Simulation summary

reidite (O4SiZr); MS-PBEl; optical absorption threshold at 10 per micron 4.776 eV; optical reflectivity at a wavelength of 589 nm 12.73 %; index of refraction at 589 nm 2.109; extinction coefficient at 589 nm 0.000; index of refraction at 193 nm 2.589; extinction coefficient at 193 nm 0.605; vs experimental value: O4SiZr (zircon, I41/amd): refractive index 1.926 (at 589 nm, natural mineral)
B8 BaO, (11-20) plane strained biaxially by -2.4%, remaining dimensions unchanged; HSE06; optical absorption threshold at 10 per micron 5.175 eV; optical reflectivity at a wavelength of 589 nm 11.14 %; index of refraction at 589 nm 2.002; extinction coefficient at 589 nm 0.000; index of refraction at 193 nm 2.565; extinction coefficient at 193 nm 0.747; vs experimental value: unstrained BaO (rock-salt, Fm-3m): refractive index 1.98 (at 589 nm)
rhombohedral PtS3Se3Zr2 in R3; B3LYP; optical absorption threshold at 10 per micron 2.364 eV; optical reflectivity at a wavelength of 589 nm 34.39 %; index of refraction at 589 nm 3.836; extinction coefficient at 589 nm 0.002; index of refraction at 193 nm 2.075; extinction coefficient at 193 nm 1.791
monoclinic ordered SnPtS1.5Se2.5 in Pm, in the Ti2Pt2S3Se5 lattice; rev-vdW-DF2; optical absorption threshold at 10 per micron 1.297 eV; optical reflectivity at a wavelength of 589 nm 48.88 %; index of refraction at 589 nm 4.016; extinction coefficient at 589 nm 2.503; index of refraction at 193 nm 1.626; extinction coefficient at 193 nm 2.344